compound & space group & case & method & remark & magnetic moment [μ_B/atom] & experimental value \\
\hline
AgLaAs$_{2}$ & Pbcm & - & r²SCAN & - & 0.0 & - \\
PuCe$_{2}$La$_{3}$N$_{6}$ & C2/m & - & r²SCAN & - & 0.5 & - \\
Ru$_{6}$V$_{5}$Nb & Cmmm & - & r²SCAN & - & 0.4 & - \\
Cu3Au-type Mn$_{3}$Ge & - & - & mBEEF & - & 1.8 & Mn3Ge (D0_22, I4/mmm): saturation moment per atom = 0.23 μB (298 K, composition Mn3.4Ge) \\
Ga$_{3}$FeHf$_{3}$ & C2/m & - & r²SCAN & - & 0.0 & - \\
BiAsTe$_{3}$ & C2/m & - & r²SCAN+U+rVV10 & - & 0.0 & - \\
GdScO2 & R-3m & - & GGA-PBEsol & - & 1.8 & - \\
TiGaSn & Cmcm & - & r²SCAN & - & 0.0 & - \\
MnMgCd$_{6}$S$_{4}$Se$_{4}$ & P2/m & - & r²SCAN & - & 0.3 & - \\
PuPbCs$_{2}$O$_{6}$ & C2/m & - & r²SCAN & - & 0.0 & - \\
Sn$_{3}$Np & P4/mmm & under biaxial strain of +1.5% in the (100) plane, other dimensions fixed & MGGAC & - & 0.0 & - \\
Ag2Se & P4/nmm & - & r²SCAN+rVV10 & - & 0.0 & - \\
Cr$_{2}$MnO$_{8}$ & P$\bar{3}$ & - & r²SCAN+rVV10 & the magnetic order is undecided & 0.3 & - \\
Cu$_{2}$O$_{5}$Se & C2/c & - & r²SCAN & - & 0.0 & - \\
MnYbF$_{7}$ & P2$_{1}$ & - & r²SCAN+U & - & 0.2 & - \\
Ga$_{3}$Co$_{2}$Sc & Cmcm & - & r²SCAN & - & 0.0 & - \\